With r2SCAN+rVV10, we obtain for CsScSnI₆ (space group P312, trigonal) a principal EFG component V_zz at the Cs site of -3.43 ×10²¹ V/m², an asymmetry parameter of the electric field gradient at Cs of 0.00, a modulus of the cesium nuclear quadrupole coupling e²Qq/h of 0.285 MHz, a maximum cesium nuclear quadrupole resonance (NQR) frequency of 0.061 MHz, a principal EFG component V_zz at the Sc site of -0.27 ×10²¹ V/m² and an asymmetry parameter of the electric field gradient at Sc of 0.00.
With DFT-r2SCAN, we obtain for Al₂SiO (space group I4̄2d, tetragonal) a principal EFG component V_zz at the Al site of -3.70 ×10²¹ V/m², an asymmetry parameter of the electric field gradient at Al of 0.05, a modulus of the aluminum nuclear quadrupole coupling e²Qq/h of 13.1 MHz, a maximum aluminum nuclear quadrupole resonance (NQR) frequency of 3.94 MHz, a principal EFG component V_zz at the Si site of -0.01 ×10²¹ V/m² and a principal EFG component V_zz at the O site of 3.57 ×10²¹ V/m².
Calculations on YZrAs (space group I4/mmm, tetragonal) with DFT-r2SCAN yield a principal EFG component V_zz at the As site of 1.97 ×10²¹ V/m², an asymmetry parameter of the electric field gradient at As of 0.00, a modulus of the arsenic nuclear quadrupole coupling e²Qq/h of 14.8 MHz and a maximum arsenic nuclear quadrupole resonance (NQR) frequency of 7.39 MHz.
Calculations on C35H33NO4S (space group P1) with r2SCAN+rVV10 yield a principal EFG component V_zz at the N site of -11.5 ×10²¹ V/m², an asymmetry parameter of the electric field gradient at N of 0.17, a modulus of the nitrogen nuclear quadrupole coupling e²Qq/h of 5.70 MHz, a maximum nitrogen nuclear quadrupole resonance (NQR) frequency of 4.51 MHz, a principal EFG component V_zz at the S site of 3.76 ×10²¹ V/m² and an asymmetry parameter of the electric field gradient at S of 0.01.
Calculations on cesium hexachlorouranate(IV) (Cs₂UCl₆) (space group P3̄m1, trigonal) with r2SCAN+U yield a principal EFG component V_zz at the Cs site of -0.26 ×10²¹ V/m², an asymmetry parameter of the electric field gradient at Cs of 0.00, a modulus of the cesium nuclear quadrupole coupling e²Qq/h of 0.022 MHz, a maximum cesium nuclear quadrupole resonance (NQR) frequency of 0.005 MHz, a principal EFG component V_zz at the Cl site of 3.52 ×10²¹ V/m² and an asymmetry parameter of the electric field gradient at Cl of 0.30.
Calculations on TiTaTe₄ (space group P3̄m1, trigonal) with r2SCAN+rVV10 yield a principal EFG component V_zz at the Ti site of -2.96 ×10²¹ V/m², an asymmetry parameter of the electric field gradient at Ti of 0.00, a modulus of the titanium nuclear quadrupole coupling e²Qq/h of 17.7 MHz, a maximum titanium nuclear quadrupole resonance (NQR) frequency of 3.79 MHz, a principal EFG component V_zz at the Ta site of -20.3 ×10²¹ V/m² and an asymmetry parameter of the electric field gradient at Ta of 0.00.
With DFT-r2SCAN, we obtain for Pb₄Sn₂Sb₂O₁₃ (space group Imm2, orthorhombic) a principal EFG component V_zz at the Sn site of -6.28 ×10²¹ V/m², an asymmetry parameter of the electric field gradient at Sn of 0.26, a principal EFG component V_zz at the Sb site of 7.04 ×10²¹ V/m², an asymmetry parameter of the electric field gradient at Sb of 0.05, a modulus of the antimony nuclear quadrupole coupling e²Qq/h of 92.5 MHz and a maximum antimony nuclear quadrupole resonance (NQR) frequency of 27.7 MHz.
With DFT-r2SCAN, we obtain for LaMoRuP2 (space group I-4m2) a principal EFG component V_zz at the P site of -4.19 ×10²¹ V/m² and an asymmetry parameter of the electric field gradient at P of 0.90.
With r2SCAN+rVV10, we obtain for Cs2AgTaSe4 (space group Fddd) a principal EFG component V_zz at the Cs site of 1.87 ×10²¹ V/m², an asymmetry parameter of the electric field gradient at Cs of 0.29, a modulus of the cesium nuclear quadrupole coupling e²Qq/h of 0.155 MHz, a maximum cesium nuclear quadrupole resonance (NQR) frequency of 0.033 MHz, a principal EFG component V_zz at the Ag site of -4.56 ×10²¹ V/m² and an asymmetry parameter of the electric field gradient at Ag of 0.21.
With DFT-r2SCAN, we obtain for SrRh₂Zn₂B (space group P4/mmm, tetragonal) a principal EFG component V_zz at the Sr site of -5.99 ×10²¹ V/m², an asymmetry parameter of the electric field gradient at Sr of 0.00, a modulus of the strontium nuclear quadrupole coupling e²Qq/h of 44.2 MHz, a maximum strontium nuclear quadrupole resonance (NQR) frequency of 7.37 MHz, a principal EFG component V_zz at the Rh site of -4.13 ×10²¹ V/m² and an asymmetry parameter of the electric field gradient at Rh of 0.66.
Calculations on Gd₃NiSi₂ (space group Pnma, orthorhombic) with DFT-r2SCAN yield a principal EFG component V_zz at the Ni site of 7.83 ×10²¹ V/m², an asymmetry parameter of the electric field gradient at Ni of 0.28, a modulus of the nickel nuclear quadrupole coupling e²Qq/h of 30.7 MHz and a maximum nickel nuclear quadrupole resonance (NQR) frequency of 15.5 MHz.
With DFT-r2SCAN, we obtain for ZrTaCr (space group Imma, orthorhombic) a principal EFG component V_zz at the Zr site of -2.41 ×10²¹ V/m², an asymmetry parameter of the electric field gradient at Zr of 0.74, a modulus of the zirconium nuclear quadrupole coupling e²Qq/h of 10.2 MHz, a maximum zirconium nuclear quadrupole resonance (NQR) frequency of 2.83 MHz, a principal EFG component V_zz at the Ta site of -4.99 ×10²¹ V/m² and an asymmetry parameter of the electric field gradient at Ta of 0.12.